Calculations on Ca2Y2Pt3 [R-3m] with r2SCAN yield a density of states at the Fermi energy of 0.65 per eV per atom.

Calculations on NiPdAs [Pnma] with r2SCAN yield a density of states at the Fermi energy of 0.57 per eV per atom.

With r2SCAN, we obtain for tetragonal Zr2MnRu5B2 [P4/mbm] a density of states at the Fermi energy of 0.50 per eV per atom.

Calculations on tetragonal CaHfZn2 [P4/mmm] with r2SCAN yield a density of states at the Fermi energy of 0.38 per eV per atom.

With r2SCAN, we obtain for Hf3CrPt12 [P4/mmm] a density of states at the Fermi energy of 0.54 per eV per atom.

With r2SCAN, we obtain for tetragonal AgSbSe2 [I4_1/amd] a density of states at the Fermi energy of 0.10 per eV per atom.

Calculations on orthorhombic CePu2H8 [Immm] with r2SCAN yield a density of states at the Fermi energy of 0.26 per eV per atom.

Calculations on orthorhombic HfPtZn2 [Cmcm] with r2SCAN yield a density of states at the Fermi energy of 0.28 per eV per atom.

With r2SCAN, we obtain for ZnGa6Al12 [R-3] a density of states at the Fermi energy of 0.36 per eV per atom.

Calculations on UNpNiOs [F-43m] with r2SCAN yield a density of states at the Fermi energy of 0.66 per eV per atom.

With r²SCAN+rVV10, we obtain for Ta2NbTe6 [C2/m] a density of states at the Fermi energy of 0.36 per eV per atom.

Calculations on SrCaCuSe3 [Cmcm] with r²SCAN+rVV10 yield a density of states at the Fermi energy of 0.66 per eV per atom.